Calculated properties

* CdI2-type CoBr2, (0001) facet: r2SCAN+rVV10 surface energy 0.12 J/m2
* AlIn4Ti5 in P4/mmm, (110) facet: DFT (r2SCAN) surface energy 1.28 J/m2
* NaSbTeO6 in P-31c, (0001) facet: DFT (r2SCAN) (remark: may be polar) surface energy 0.87 J/m2
* alpha-Sn4Ir, (10-10) facet: DFT (r2SCAN) surface energy 0.84 J/m2